[LAK] K2SO4 (Pnma): cell volume V (28 atoms) = 420.0 Å³
[SevenNet-l3i5 (machine-learned potential)] Co₇Ti₅ (P3̄m1, #164): cell volume V (12 atoms) = 152.0 Å³
[GGA-PBEsol] TiHfSr₂O₆ (Amm2, #38): cell volume V = 259.0 Å³, number of formula units Z = 2
[r2SCAN+rVV10] PbLaO₅N (Cm, #8): cell volume V = 238.1 Å³, number of formula units Z = 2
[GGA-PBE] CuAu-I GaAlAs₂: cell volume V = 94.61 Å³, number of atoms in the cell = 4, volume per atom = 23.65 Å³
[HSEsol] Ge₂TeSe (Pm, #6): cell volume V = 101.7 Å³, number of atoms in the cell = 4, volume per atom = 25.42 Å³
[r²SCAN] Hg₃BeS₂Te₂ (R3m, #160): cell volume V (hexagonal axes, 24 atoms) = 655.9 Å³, volume per atom = 27.33 Å³
[MS2] Li2SO4·H2O (P21): cell volume V (20 atoms) = 205.4 Å³
[GGA-PBEsol] Ru₄Nb₃Ge₄ (Immm, #71): cell volume V (22 atoms) = 338.5 Å³, volume per atom = 15.39 Å³
[GGA-PBE] Sr₂SiO₄ (I4/mmm, #139): cell volume V (14 atoms) = 172.6 Å³
[rSCAN] HfPbO₃ (R3m, #160): cell volume V (hexagonal axes) = 215.5 Å³, number of formula units Z = 3
[PET-OMAD-S (machine-learned potential)] PtNb (P4/mmm, #123): cell volume V (2 atoms) = 31.62 Å³
[PET-OMat-S (machine-learned potential)] InAu₃Sb₂ (I4/mmm, #139): cell volume V (12 atoms) = 286.4 Å³
[r2SCAN+U] ScFeZn₄O₇ (P6₃/mmc, #194): cell volume V (26 atoms) = 302.4 Å³
[GGA-PBEsol] PbGa₃ZnNi₄ (P4/nmm, #129): cell volume V = 246.2 Å³, number of atoms in the cell = 18
[PET-OMAD-S (machine-learned potential)] hcp Ru (P63/mmc): cell volume V (2 atoms) = 26.62 Å³
[r²SCAN] TiPdPt (Pnma): cell volume V = 182.3 Å³, number of atoms in the cell = 12
[BLYP] wurtzite InSb (P6₃mc, #186): cell volume V (Z = 2) = 156.6 Å³
[r2SCAN+U] Ni₂O₃ (Fddd, #70): cell volume V (80 atoms) = 772.8 Å³, volume per atom = 9.660 Å³
[SCAN+rVV10] ZnHg₂BeSeTe₃ (Pm, #6): cell volume V (8 atoms) = 221.8 Å³
[r²SCAN] Ni₃Ca₂Si₅ (Ibam, #72): cell volume V = 605.6 Å³, number of formula units Z = 4
[r²SCAN] MnAuSn (F-43m): cell volume V (12 atoms) = 255.4 Å³
[r²SCAN] GaSi₃N₅ (C2/m, #12): cell volume V (Z = 4) = 403.2 Å³, volume per atom = 11.20 Å³
[GGA-PBEsol] TiTcPdAl (F-43m): cell volume V = 226.8 Å³, number of formula units Z = 4
[r²SCAN] PdMn₃S₆ (R3̄, #148): cell volume V (hexagonal axes, Z = 3) = 539.1 Å³
[SCAN] β-AlK₃F₆: cell volume V = 1483 Å³, number of atoms in the cell = 100, volume per atom = 14.83 Å³
[r²SCAN] PtUAs (F4̄3m, #216): cell volume V = 275.4 Å³, number of formula units Z = 4
[r²SCAN] Cs₄H₃Br (Pmmm, #47): cell volume V (8 atoms) = 306.2 Å³
[AM05] BaSr2CaSe3S (Pm): cell volume V = 238.3 Å³, number of atoms in the cell = 8
[CHGNet 0.3.0 (machine-learned potential)] Sb₂B₃N₅ (R3m, #160): cell volume V (hexagonal axes) = 303.5 Å³, number of formula units Z = 3
[GGA-PBE] B2 RhTi: cell volume V = 30.02 Å³, number of formula units Z = 1, volume per atom = 15.01 Å³
[r²SCAN] Pb₂Be₂As₃P (R3m, #160): cell volume V (hexagonal axes) = 552.7 Å³, number of formula units Z = 3